Computed values

Formula & Symmetry & Case & Theory & Frequency below which heat is carried in 100 nm grains (50%) [cm-1] & Frequency below which heat is carried in 100 nm grains (90%) [cm-1] \\
\hline
MgCoSiO$_4$ & Pnma, orthorhombic & at 300 K & r2SCAN+U & 106 & 265 \\
half-Heusler ZrIrAs & - & at 600 K & r2SCAN & 85 & 168 \\
In4GeSb2Te & I-42m & at 300 K & r2SCAN+rVV10 & 40 & 90 \\
MnIn$_2$SeS$_3$ & P1, triclinic & at 300 K & r2SCAN+rVV10 & 41 & 78 \\
AgCoPO$_4$ & P$\bar{1}$, triclinic & at 300 K & r2SCAN+U & 90 & 287 \\
CaGa$_2$O$_4$ & Fd$\bar{3}$m, cubic & at 300 K & r2SCAN & 81 & 241 \\
NaLa2RuO6 & P21/c & at 300 K & r2SCAN & 59 & 172 \\
K4BeAs2 & R-3m & at 300 K & r2SCAN+rVV10 & 41 & 89 \\